DFT results

At the HSE06 level, Ta$_5$Nb$_2$ (space group R$\bar{3}$m) shows a volume of the unit cell (hexagonal axes, 21 atoms) of 378.9 Å³ and a volume per atom of 18.04 Å³.
According to PET-OMAD-S (machine-learned potential), CdZn$_5$Te$_6$ (space group P3m1) has a volume of the unit cell of 348.0 Å³ and a number of formula units Z of 1.